First-principles data

When a Ga-on-S antisite (Ga_S) in chalcopyrite AgGaS2 (I-42d) is calculated with DFT-HSE06 (remark: further charges may be stable), the (+3/+1) level relative to the valence band maximum is 0.30 eV, the (+3/+1) level's depth below the conduction band minimum is 1.94 eV, the (+1/0) level relative to the valence band maximum is 1.31 eV, the (+1/0) level's depth below the conduction band minimum is 0.94 eV, the (0/−1) level relative to the valence band maximum is 1.81 eV and the (0/−1) level's depth below the conduction band minimum is 0.44 eV.